DFT results

Formula	Symmetry	Functional	Result
Co2Pt	No. 8	DFT-r2SCAN	number of electrons in occupied 3d states per Co atom 7.7; centre of gravity of the occupied Co 3d states with respect to the Fermi energy -2.76 eV; number of electrons in occupied 5d states per Pt atom 9.0; centre of gravity of the occupied Pt 5d states with respect to the Fermi energy -4.23 eV
Zr7Ag	No. 225	DFT-r2SCAN	number of electrons in occupied 4d states per Zr atom 3.1; centre of gravity of the occupied Zr 4d states with respect to the Fermi energy -1.34 eV; number of electrons in occupied 4d states per Ag atom 9.7; centre of gravity of the occupied Ag 4d states with respect to the Fermi energy -4.98 eV
RbKMnI4	P21/m	r2SCAN+U+rVV10	number of electrons in occupied 5p states per I atom 5.6; occupied I 5p band center relative to the valence band maximum -1.27 eV
InGaSn2	P4/mmm	DFT-r2SCAN	number of electrons in occupied 5s states per In atom 1.4; centre of gravity of the occupied In 5s states with respect to the Fermi energy -4.41 eV; number of electrons in occupied 5p states per In atom 1.7; centre of gravity of the occupied In 5p states with respect to the Fermi energy -4.28 eV; number of electrons in occupied 4s states per Ga atom 1.5; centre of gravity of the occupied Ga 4s states with respect to the Fermi energy -4.80 eV
C25H30Ag2B2F8N10O2	No. 1	r2SCAN+rVV10	number of electrons in occupied 4d states per Ag atom 9.8; occupied Ag 4d band center relative to the valence band maximum -1.93 eV; number of electrons in occupied 2p states per B atom 0.8; occupied B 2p band center relative to the valence band maximum -7.26 eV; number of electrons in occupied 2p states per C atom 2.7; occupied C 2p band center relative to the valence band maximum -5.74 eV
K2UTaO6	No. 225	r2SCAN+U	number of electrons in occupied 3p states per K atom 6.0; occupied K 3p band center relative to the valence band maximum -12.32 eV; number of electrons in occupied 6d states per U atom 1.6; occupied U 6d band center relative to the valence band maximum -3.67 eV; number of electrons in occupied 5f states per U atom 2.5; occupied U 5f band center relative to the valence band maximum -1.51 eV
Zr2NiBi	No. 11	DFT-r2SCAN	number of electrons in occupied 4d states per Zr atom 3.1; centre of gravity of the occupied Zr 4d states with respect to the Fermi energy -1.94 eV; number of electrons in occupied 3d states per Ni atom 8.8; centre of gravity of the occupied Ni 3d states with respect to the Fermi energy -2.32 eV; number of electrons in occupied 6s states per Bi atom 1.6; centre of gravity of the occupied Bi 6s states with respect to the Fermi energy -11.80 eV
Rb2H2Te	No. 15	r2SCAN+rVV10	number of electrons in occupied 5p states per Te atom 5.4; occupied Te 5p band center relative to the valence band maximum -0.25 eV
Y4PdTe	No. 62	DFT-r2SCAN	number of electrons in occupied 5p states per Te atom 4.4; centre of gravity of the occupied Te 5p states with respect to the Fermi energy -4.36 eV
ordered MnTe0.5Se1.5	No. 6	r2SCAN+rVV10	number of electrons in occupied 4p states per Se atom 4.6; centre of gravity of the occupied Se 4p states with respect to the Fermi energy -3.22 eV
Ho3NSe3	No. 15	DFT-r2SCAN	number of electrons in occupied 5d states per Ho atom 1.6; occupied Ho 5d band center relative to the valence band maximum -2.28 eV; number of electrons in occupied 2p states per N atom 4.1; occupied N 2p band center relative to the valence band maximum -1.82 eV; number of electrons in occupied 4p states per Se atom 4.7; occupied Se 4p band center relative to the valence band maximum -2.05 eV
LaCe2Ge	No. 11	DFT-r2SCAN	number of electrons in occupied 4f states per Ce atom 1.1; centre of gravity of the occupied Ce 4f states with respect to the Fermi energy -0.51 eV; number of electrons in occupied 4s states per Ge atom 1.3; centre of gravity of the occupied Ge 4s states with respect to the Fermi energy -7.88 eV; number of electrons in occupied 4p states per Ge atom 2.8; centre of gravity of the occupied Ge 4p states with respect to the Fermi energy -1.75 eV
MnIrPtAl	No. 119	DFT-r2SCAN	number of electrons in occupied 3d states per Mn atom 5.5; centre of gravity of the occupied Mn 3d states with respect to the Fermi energy -3.24 eV; number of electrons in occupied 5d states per Ir atom 8.2; centre of gravity of the occupied Ir 5d states with respect to the Fermi energy -3.11 eV; number of electrons in occupied 5d states per Pt atom 9.0; centre of gravity of the occupied Pt 5d states with respect to the Fermi energy -4.20 eV
CaAgSn2	No. 63	DFT-r2SCAN	number of electrons in occupied 4d states per Ag atom 9.8; centre of gravity of the occupied Ag 4d states with respect to the Fermi energy -5.54 eV; number of electrons in occupied 5s states per Sn atom 1.5; centre of gravity of the occupied Sn 5s states with respect to the Fermi energy -7.63 eV; number of electrons in occupied 5p states per Sn atom 3.2; centre of gravity of the occupied Sn 5p states with respect to the Fermi energy -2.88 eV
C10H17AuCuN6O	No. 2	r2SCAN+rVV10	number of electrons in occupied 2p states per O atom 5.1; occupied O 2p band center relative to the valence band maximum -3.68 eV; number of electrons in occupied 2p states per N atom 3.4; occupied N 2p band center relative to the valence band maximum -4.59 eV; number of electrons in occupied 1s states per H atom 0.6; occupied H 1s band center relative to the valence band maximum -5.76 eV
CrRu6Ga5	No. 65	DFT-r2SCAN	number of electrons in occupied 4p states per Ga atom 2.1; centre of gravity of the occupied Ga 4p states with respect to the Fermi energy -3.82 eV
CaTaGe3	P63/mmc	DFT-r2SCAN	number of electrons in occupied 5d states per Ta atom 4.2; centre of gravity of the occupied Ta 5d states with respect to the Fermi energy -2.67 eV; number of electrons in occupied 4s states per Ge atom 1.4; centre of gravity of the occupied Ge 4s states with respect to the Fermi energy -8.94 eV; number of electrons in occupied 4p states per Ge atom 3.1; centre of gravity of the occupied Ge 4p states with respect to the Fermi energy -3.16 eV
Ca5Sn2Bi2	Cmce	r2SCAN+rVV10	number of electrons in occupied 5s states per Sn atom 1.7; centre of gravity of the occupied Sn 5s states with respect to the Fermi energy -7.01 eV; number of electrons in occupied 5p states per Sn atom 3.7; centre of gravity of the occupied Sn 5p states with respect to the Fermi energy -1.61 eV; number of electrons in occupied 6s states per Bi atom 1.8; centre of gravity of the occupied Bi 6s states with respect to the Fermi energy -10.19 eV
LaSc5Zn6	No. 71	DFT-r2SCAN	number of electrons in occupied 3d states per Zn atom 9.9; centre of gravity of the occupied Zn 3d states with respect to the Fermi energy -7.22 eV
TiPd9Te2	No. 123	DFT-r2SCAN	number of electrons in occupied 3d states per Ti atom 2.6; centre of gravity of the occupied Ti 3d states with respect to the Fermi energy -2.66 eV; number of electrons in occupied 4d states per Pd atom 9.3; centre of gravity of the occupied Pd 4d states with respect to the Fermi energy -2.81 eV; number of electrons in occupied 5s states per Te atom 1.8; centre of gravity of the occupied Te 5s states with respect to the Fermi energy -12.34 eV
ordered TiSe0.5S1.5	No. 6	r2SCAN+rVV10	number of electrons in occupied 3d states per Ti atom 2.6; number of electrons in occupied 4p states per Se atom 4.4; centre of gravity of the occupied Se 4p states with respect to the Fermi energy -2.75 eV; number of electrons in occupied 3p states per S atom 4.5; centre of gravity of the occupied S 3p states with respect to the Fermi energy -3.26 eV
Sr7CaTi8O24	Pm-3m	DFT-r2SCAN	number of electrons in occupied 3d states per Ti atom 2.0; occupied Ti 3d band center relative to the valence band maximum -3.44 eV; number of electrons in occupied 2p states per O atom 5.1; occupied O 2p band center relative to the valence band maximum -2.33 eV
WMo2Te4Se2	No. 156	r2SCAN+rVV10	number of electrons in occupied 5p states per Te atom 4.1; occupied Te 5p band center relative to the valence band maximum -3.08 eV; number of electrons in occupied 4p states per Se atom 4.3; occupied Se 4p band center relative to the valence band maximum -3.86 eV
MgCrIr4Ga2	P4/mmm	DFT-r2SCAN	number of electrons in occupied 4p states per Ga atom 2.5; centre of gravity of the occupied Ga 4p states with respect to the Fermi energy -4.87 eV